Computed values

Task: estimate the r²SCAN, at 300 K with vibrations result for SrAcCrO4 [I4mm, #107].
Answer: mean atomic volume at T = 300 K (r²SCAN, lattice vibrations included) 13.99 Å^3/atom